Computed values

HfTiS4 [I-4m2] by MACE-MPA-0 (machine-learned potential) -> unit-cell volume 262.7 Å³, number of atoms in the cell 12
tetragonal RbInSb₂ [No. 122] by r²SCAN+rVV10 -> unit-cell volume 1225 Å³, number of formula units Z 8
Ba2SrCl6 [P-62m] by PBE+D4 -> unit-cell volume 254.0 Å³, number of formula units Z 1
tetragonal Ta₂CoNi₅Al₄ [No. 139] by GGA-PBEsol -> unit-cell volume 295.8 Å³, number of atoms in the cell 24
Mg11N [P-3m1] by r²SCAN -> unit-cell volume 249.2 Å³, number of atoms in the cell 12, volume per atom 20.77 Å³
TaPd7 [Fm-3m] by EAM (force field) -> unit-cell volume 486.5 Å³, number of formula units Z 4
tetragonal Ba₂PdHfO₅ [No. 123] by HSE -> unit-cell volume 137.4 Å³, number of formula units Z 1
hexagonal ScAlN₂ [No. 187] by DFT-LDA -> unit-cell volume (4 atoms) 45.52 Å³